Simulation summary

According to r2SCAN+SOC, n-type conduction in bowieite (dirhodium trisulfide) (remark: The undoped crystal's own electrons and holes change the coefficient by 10 μV/K or more up to 10¹⁹ per cm³ at 600 K and up to 10²⁰ at 900 K, and the second set's often at heavier doping and lower temperature too. Those values, of which some even have their sign reversed, hang on the gap, and on giving electrons and holes the same relaxation time. r2SCAN usually makes a gap too narrow) has a Seebeck coefficient at 900 K (doping 1e+19 per cm³) of -84 μV/K, a Seebeck coefficient at 900 K (doping 1e+20 per cm³) of -355 μV/K and a Seebeck coefficient at 900 K (doping 1e+21 per cm³) of -213 μV/K.
At the HSE06 hybrid DFT level, H_i-H_i in cuprite (red copper oxide) (remark: the host may rearrange around H_i–H_i(-2)) shows a transition level above valence band (0/-2) of 1.87 eV and a transition level below conduction band (0/-2) of 0.16 eV.
At the r2SCAN meta-GGA level, Ag1 C1 Ir1 Sc2 in P4/mmm shows a colour CIELAB (L*) of 75, a colour CIELAB (a*) of -2, a colour CIELAB (b*) of 10 and a colour CIELAB (C*) of 10.
At the DFT (PBEsol) level, Ni5 Ta1 in C2/m shows a bulk modulus of 239 GPa.
At the r2SCAN+rVV10 level, Ac5U2S12 in C2/m shows a mean Bader charge (Ac) of 2.12 e, a mean Bader charge (U) of 2.15 e and a mean Bader charge (S) of -1.24 e.
According to r2SCAN meta-GGA, ferroelectric monobasic potassium phosphate has an energy above hull of 0.0 meV/atom, a cohesive energy of 4.50 eV/atom and a density of 2.33 g/cm³. Experiment gives KH2PO4 (phase not stated) a density of 2.338 g/cm³ (tetragonal).
According to r2SCAN meta-GGA, Cu2Ga2Se3S in C2 has a powder d of 42.4 pm/V, a largest d with pump and harmonic polarised alike of 65.3 pm/V and a Miller ratio of 0.086 pm/V.
At the r2SCAN+rVV10 level, an In(101) contact to single-layer Bi2Te3 shows a unrelaxed work of separation of 0.455 J/m², a spacing of 3.10 Å, a work function of the contact of 3.94 eV and a change of vacuum level on adding the sheet of 0.333 eV.
According to an optimally tuned hybrid (PBE-based), Cu2 Mg1 S4 Si1 in Pmn21 has a tuned share of exact exchange at short range of 25.6 % and a spread of the Wannier function that it's tuned on of 3.56 Å².
At the r2SCAN+SOC level, electrons in RbMgBO3 in P213 shows a highest power factor over relaxation time (300 K) of 3.0 ×10¹⁰ W/(m K² s), a highest power factor over relaxation time (600 K) of 8.2 ×10¹⁰ W/(m K² s) and a highest power factor over relaxation time (900 K) of 15 ×10¹⁰ W/(m K² s).
At the r2SCAN meta-GGA level, Mg2 Rh1 in Pnma shows a wavelength (dip in reflectance) of 390 nm and a reflectance (dip in reflectance) of 44 %.
At the r2SCAN+U level, the (010) facet of clinopyroxene CaFeGe2O6 (terminated by 2 O over Ca) shows a moment within spheres of topmost atoms (Fe) of 3.30 μB.